Formula	Functional	Remark	n-type barrier height [eV]	p-type barrier height [eV]
rutile-type IrO₂(100) on a monoclinic MgWO₄(010) substrate	r²SCAN+rVV10 with HSE06 band edges	this method failed a lab check: a barrier's change between two metals on one substrate	1.86	2.96
hexagonal LaZn₅(101̄0) on a cubic CaSe(100) substrate	r²SCAN+rVV10 with HSE06 band edges	this method failed a lab check: a barrier's change between two metals on one substrate	0.91	1.94
Pd2Si on BP(110)	r²SCAN with HSE06 band edges	this method failed a lab check: a barrier's change between two contacts on one III–V crystal; this method failed a lab check: a barrier's change between two nitrides or other such compounds on Si or Ge	1.27	0.675
bct In(001) on a vacancy-ordered double perovskite Cs₂ZrCl₆(100) substrate	r²SCAN+rVV10 with HSE06 band edges	this method failed a lab check: a barrier's change between two metals on one substrate	1.68	3.24